ScHfNiIr (F-43m) was studied in r²SCAN, where its mean Bader charge on scandium atoms equals 1.59 e, its mean Bader charge on hafnium atoms equals 1.62 e, its mean Bader charge on nickel atoms equals -0.89 e and its mean Bader charge on iridium atoms equals -2.32 e.
Within r²SCAN, TiTaZn4 (F-43m) is found to have a mean Bader charge on titanium atoms of 1.20 e, a mean Bader charge on tantalum atoms of 0.47 e and a mean Bader charge on zinc atoms of -0.42 e.
Within r²SCAN, Sc4AgZn3 (R-3m) is found to have a mean Bader charge on scandium atoms of 1.48 e, a mean Bader charge on silver atoms of -1.64 e and a mean Bader charge on zinc atoms of -1.42 e.
Within r²SCAN, Y2TaNi9 (P4/mmm) is found to have a mean Bader charge on yttrium atoms of 1.50 e, a mean Bader charge on tantalum atoms of 1.32 e and a mean Bader charge on nickel atoms of -0.48 e.
YSn (Cmcm) was studied in r²SCAN, where its mean Bader charge on yttrium atoms equals 1.51 e and its mean Bader charge on tin atoms equals -1.51 e.
Within r²SCAN, TiNbMn (I4mm) is found to have a mean Bader charge on titanium atoms of 1.02 e, a mean Bader charge on niobium atoms of 0.00 e and a mean Bader charge on manganese atoms of -1.02 e.
Within r²SCAN, Hf4RhAg (P4/mmm) is found to have a mean Bader charge on hafnium atoms of 0.70 e, a mean Bader charge on rhodium atoms of -1.68 e and a mean Bader charge on silver atoms of -1.14 e.
Pb(XeF2)3(PF6)2 (C2/m) was studied in r2SCAN+rVV10, where its mean Bader charge on lead atoms equals 1.74 e, its mean Bader charge on phosphorus atoms equals 3.99 e, its mean Bader charge on xenon atoms equals 1.29 e and its mean Bader charge on fluorine atoms equals -0.75 e.
Within r²SCAN, Ca3IrAg (Fmmm) is found to have a mean Bader charge on calcium atoms of 1.26 e, a mean Bader charge on iridium atoms of -2.23 e and a mean Bader charge on silver atoms of -1.54 e.
Within r²SCAN, Mg4AgGa3 (Pmma) is found to have a mean Bader charge on magnesium atoms of 1.54 e, a mean Bader charge on silver atoms of -1.57 e and a mean Bader charge on gallium atoms of -1.53 e.
Na2SrGdF8 (I-4m2) was studied in r²SCAN, where its mean Bader charge on sodium atoms equals 0.91 e, its mean Bader charge on strontium atoms equals 1.72 e, its mean Bader charge on gadolinium atoms equals 2.43 e and its mean Bader charge on fluorine atoms equals -0.75 e.
Within r2SCAN+rVV10, Cs3Ce2YSe6 (C2/m) is found to have a mean Bader charge on cesium atoms of 0.77 e, a mean Bader charge on cerium atoms of 1.82 e, a mean Bader charge on yttrium atoms of 1.98 e and a mean Bader charge on selenium atoms of -1.32 e.
CsTlSiTe2S (C2/m) was studied in r2SCAN+rVV10, where its mean Bader charge on cesium atoms equals 0.79 e, its mean Bader charge on thallium atoms equals 0.45 e, its mean Bader charge on silicon atoms equals 1.71 e, its mean Bader charge on tellurium atoms equals -0.77 e and its mean Bader charge on sulfur atoms equals -1.41 e.
Within r2SCAN+rVV10, Sr3Y3MgS8 (R-3m) is found to have a mean Bader charge on strontium atoms of 1.48 e, a mean Bader charge on yttrium atoms of 1.97 e, a mean Bader charge on magnesium atoms of 1.71 e and a mean Bader charge on sulfur atoms of -1.51 e.
CaMgS2 (Cmcm) was studied in r²SCAN, where its mean Bader charge on calcium atoms equals 1.51 e, its mean Bader charge on magnesium atoms equals 1.70 e and its mean Bader charge on sulfur atoms equals -1.60 e.
Within r²SCAN, Hf3ZnC2 (P63/mmc) is found to have a mean Bader charge on hafnium atoms of 1.80 e, a mean Bader charge on zinc atoms of -1.05 e and a mean Bader charge on carbon atoms of -2.18 e.